HSE06 gives a (001)-oriented LiTiSi2O6 pyroxene surface (7.4 Å film) a net magnetic moment μ of 0.1 Bohr magnetons per atom.
r2SCAN+rVV10 gives cubic InP(110) with a trigonal SiO2(01-11) overlayer a smallest cross-interface atomic separation of 1.68 angstrom.
r2SCAN+rVV10 gives Ag3IrBr7 in Cm, no. 8 a V/N of 28 Å3/atom.
r2SCAN gives Sr2BiF8 in Immm, no. 71 a Fermi-level density of states of 0.26 per eV per atom.
DD-RSH-CAM predicts that F on O's site in KNa2YSi6O15 in Imma (site 16j at 0.19 0.09 0.08) has a (-1/+1) charge transition level above the VBM of 7.45 eV and a (-1/+1) charge transition level below the CBM of 2.14 eV.
r2SCAN+rVV10 gives Pm-3m Sc3InN(111) on R3m MoS2(0001) a smallest cross-interface atomic separation of 2.50 angstrom and an interface dipole of -0.84 eV.
r2SCAN+rVV10 gives GeClF in P1, no. 1 an effective mass of holes at 19° to the b-axis of 1.2 m0, a m*_h (18° off [10−1]) of 3.2 m0 and a hole effective mass at 22° from the normal to the bc plane of 11 m0.
r2SCAN+U+rVV10 gives Tl2VBr4F2 in I4/mmm a ΔH_f of -1.5 eV atom⁻¹.
r2SCAN+U predicts that Ba2MnSbO6 in I4/mmm, no. 139 has a magnetic polarization J of 0.35 T.
r2SCAN with HSE06 band edges predicts that antisite Hg on the Cu sublattice (Hg_Cu) in wurtz-stannite Cu2HgSiSe4 (in the growth that favours it most) (remark: further charges may be stable) has a formation energy at the VBM for charge state +1 of -0.13 eV and a formation energy at the VBM for charge state 0 of 0.91 eV.
HSE06 gives a (100)-oriented Ca2CuO2Cl2 surface in I4/mmm, no. 139 (9.6 Å film) (remark: doubtful) an E_vac − E_F of 4.6 eV.
r2SCAN gives non-crystalline HfAlON (32.5 at.% Hf, 6.2 at.% Al, 35.6 at.% O and 25.8 at.% N) (remark: a learned potential made the glass) a static dielectric constant of 21.174.
r2SCAN+rVV10 gives La2SbP in P4/mmm, no. 123 an antimony electric field gradient (V_zz) of -1.04 ×10²¹ V/m², a (V_xx − V_yy)/V_zz at the Sb site of 0.00, a magnitude of e²qQ/h at the Sb site of 13.7 MHz, a highest nuclear quadrupole resonance frequency of antimony of 4.10 MHz, a phosphorus electric field gradient (V_zz) of 0.28 ×10²¹ V/m² and a (V_xx − V_yy)/V_zz at the P site of 0.00.
r2SCAN gives Th2CN in P4/mmm, no. 123 a net magnetic moment μ of 0.0 Bohr magnetons per atom.
r2SCAN with HSE06 band edges predicts that a F-for-O substitution (F_O) in Ca2BiGaO6 in P2_1/c, no. 14 (site 4e at 0.26 0.7 0.05, in equilibrium with the phases into which the crystal would decompose) (remark: further charges may be stable) has a defect formation energy at mid-gap of 0.22 eV.
r2SCAN+rVV10 predicts that C4H12Cu3N20 in P-1, no. 2 has a computed smallest valence-to-conduction band separation at the same k-point of 0.87 eV.